AlSiCN [P3m1] by r2SCAN → band center of the strongest IR absorption 801 cm^-1, intensity of the strongest IR band 2204 km/mol, sum of infrared (IR) band intensities 5041 km/mol, ωLO,max 981 cm^-1
CaFeOSe [Pnma] by r2SCAN and HSE06 → band center of the strongest IR absorption 562 cm^-1, intensity of the strongest IR band 454 km/mol, sum of infrared (IR) band intensities 1801 km/mol, ωLO,max 628 cm^-1
Ag2ZnSiTe4 [I-4] by r2SCAN+rVV10 and r2SCAN → band center of the strongest IR absorption 336 cm^-1, intensity of the strongest IR band 499 km/mol, sum of infrared (IR) band intensities 1149 km/mol, ωLO,max 347 cm^-1
LaTaN3 [Cm] by r2SCAN → band center of the strongest IR absorption 296 cm^-1, intensity of the strongest IR band 2698 km/mol, sum of infrared (IR) band intensities 9984 km/mol, ωLO,max 869 cm^-1
InAlO3 [Pnma] by r2SCAN → band center of the strongest IR absorption 487 cm^-1, intensity of the strongest IR band 539 km/mol, sum of infrared (IR) band intensities 3950 km/mol, ωLO,max 759 cm^-1
AgFe(SeO4)2 [C2/m] by r2SCAN+U and HSE06 → band center of the strongest IR absorption 757 cm^-1, intensity of the strongest IR band 2169 km/mol, sum of infrared (IR) band intensities 7917 km/mol, ωLO,max 959 cm^-1
half-Heusler NbIrGe [F-43m] by r2SCAN → band center of the strongest IR absorption 219 cm^-1, intensity of the strongest IR band 1265 km/mol, sum of infrared (IR) band intensities 1365 km/mol, ωLO,max 265 cm^-1
Al2Te5 [C2/m] by r2SCAN+rVV10 and r2SCAN → band center of the strongest IR absorption 70 cm^-1, intensity of the strongest IR band 655 km/mol, sum of infrared (IR) band intensities 2220 km/mol, ωLO,max 366 cm^-1
α-calcium pyrophosphate by r2SCAN → band center of the strongest IR absorption 1105 cm^-1, intensity of the strongest IR band 913 km/mol, sum of infrared (IR) band intensities 7099 km/mol, ωLO,max 1218 cm^-1
CsSr(N3)3 [C2/c] by r2SCAN → band center of the strongest IR absorption 2169 cm^-1, intensity of the strongest IR band 3172 km/mol, sum of infrared (IR) band intensities 6105 km/mol, ωLO,max 2239 cm^-1
Mg2P2Se6 [R-3] by r2SCAN+rVV10 and r2SCAN → band center of the strongest IR absorption 215 cm^-1, intensity of the strongest IR band 1326 km/mol, sum of infrared (IR) band intensities 2370 km/mol, ωLO,max 457 cm^-1
HgCdS2 [P3m1] by r2SCAN+rVV10 and r2SCAN → band center of the strongest IR absorption 193 cm^-1, intensity of the strongest IR band 697 km/mol, sum of infrared (IR) band intensities 1338 km/mol, ωLO,max 297 cm^-1
Al2VO(BO3)2 [R32] by r2SCAN+U and HSE06 → band center of the strongest IR absorption 1285 cm^-1, intensity of the strongest IR band 4520 km/mol, sum of infrared (IR) band intensities 9008 km/mol, ωLO,max 1415 cm^-1
MgHg3S4 [P-43m] by r2SCAN+rVV10 and r2SCAN → band center of the strongest IR absorption 218 cm^-1, intensity of the strongest IR band 1476 km/mol, sum of infrared (IR) band intensities 3033 km/mol, ωLO,max 357 cm^-1
Sr(NH2)2 (strontium amide) [I41/amd] by r2SCAN → band center of the strongest IR absorption 225 cm^-1, intensity of the strongest IR band 758 km/mol, sum of infrared (IR) band intensities 1493 km/mol, ωLO,max 3461 cm^-1
CaSbF5 [P21/c] by r2SCAN → band center of the strongest IR absorption 243 cm^-1, intensity of the strongest IR band 499 km/mol, sum of infrared (IR) band intensities 2335 km/mol, ωLO,max 555 cm^-1